Cu4Ti3Nb2 in P-3m1, No. 164
functional: r²SCAN
volume: 14.9 Å³ per atom

RbTlThBr6 in P-31c
functional: r2SCAN+rVV10 shifted to the HSE06 gap
refractive index at long wavelengths: 1.82
electronic permittivity: 3.33
refractive index at 589 nm: 1.87
birefringence at long wavelengths: 0.039
birefringence at 589 nm: 0.043
Abbe number: 23